crystal & space group & system & theory & result \\
\hline
Ni2RhPt & I-4m2 & - & r2SCAN + SOC & magnetic anisotropy constant K 6.47 MJ/m³; MCA energy 0.69 meV per magnetic atom; magnetocrystalline anisotropy field μ₀H_A 24 T; hardness parameter κ 4.12; theoretical maximum energy product 95 kJ/m³; magnetic polarization J (spin only) 0.69 T \\
Al11O15N & P1 & nitrogen-on-oxygen antisite defect, 1a site at (0.78, 0.74, 0.99) & r2SCAN with HSE06 band edges & number of unpaired electrons (q = +1) 0.00; number of unpaired electrons (q = 0) 1; number of unpaired electrons (q = -1) 0.00 \\